Calculated properties

## spinel magnesium scandium selenide, (110) face, outermost layer a half layer of Se, subsurface a half layer of Sc, a half layer of Se and MgScSe₂, from the bulk band edges
HSE06 results
surface ionization energy: 6.44 eV